First-principles data

We ran GGA-PBEsol on Ga substituting for Pb in PbSi3 [P-4m2] (1 in 8) and found that its substitutional energy is -0.81 eV.

We ran r²SCAN with HSE06 band edges on a germanium vacancy (V_Ge) in Ge2ON2 [Cmc2_1] (remark: further charges may be stable) and found that its zero-phonon line (ZPL) for electron capture at q = +1 is 2.91 eV, its reorganisation energy λ for electron capture by a centre of charge +1 is 1.58 eV, its peak emission energy E_em for electron capture at charge +1 (if radiative) is 1.34 eV and its full width at half maximum of the emission band at 300 K for electron capture at charge +1 is 0.75 eV.

When La4FeSi [P-1] is calculated with r2SCAN meta-GGA, the net magnetic moment μ is 0.30 μB per atom.

We ran r²SCAN+rVV10 on ZrTe2(0001) [P-3m1] deposited on SiC2N4(100) [Pn-3m] and found that its shortest interatomic distance across the interface is 2.78 Å.

When Rb4OBrCl [Cmcm] is calculated with r²SCAN+rVV10 shifted to the HSE06 gap, the refractive index n (λ → ∞) is 1.60, the high-frequency dielectric constant is 2.56, the optical constant n at 589 nm is 1.63, the static electronic birefringence is 0.035, the birefringence at 589 nm is 0.093 and the threshold energy for direct absorption of 1 per micrometer is 2.36 eV.

We ran r2SCAN meta-GGA on ScTiRh2 [P4/mmm] and found that its Im ε_inter at ħω = 3 eV is 15 and its Im ε_inter at ħω = 5 eV is 13.

We ran r2SCAN meta-GGA on Sr5Au2 [C2/c] and found that its first-neighbor distance r(Sr–Au) is 3.16 Å.

We ran r2SCAN meta-GGA on Ag3Al4 [R3m] and found that its Ag-4d N(E_F) per eV per Ag atom is 0.039 and its Al-3p N(E_F) per eV per Al atom is 0.19.

We ran r²SCAN + spin-orbit coupling on C14H14O3S [P-1] and found that its spin splitting of the valence band is 0.00 meV, its coefficient α of the SOC-induced valence-band spin splitting is 0.00 eV Å, its conduction-electron spin splitting is 0.00 meV and its spin-splitting parameter α of the conduction band is 0.00 eV Å.

When the (010) surface plane of In4GaP4Sb [Imm2] (thickness t = 6.3 Å) is calculated with GGA-PBEsol (remark: doubtful), the electron work function is 4.64 eV.

We ran r2SCAN meta-GGA on HgSnF6 [R-3] and found that its Bader partial charge averaged over Hg sites is 1.44 e, its Bader partial charge averaged over Sn sites is 2.85 e and its Bader partial charge averaged over F sites is -0.71 e.

We ran r2SCAN meta-GGA on Ag2InAsS4 [P1] (remark: signs depend on the cell's orientation) and found that its piezoelectric constant d21 is 1.3 pC/N, its piezoelectric constant d22 is 12.3 pC/N, its piezoelectric constant d23 is 0.3 pC/N, its piezoelectric constant d24 is -21.1 pC/N, its piezoelectric constant d25 is -3.2 pC/N and its piezoelectric constant d26 is -5.0 pC/N.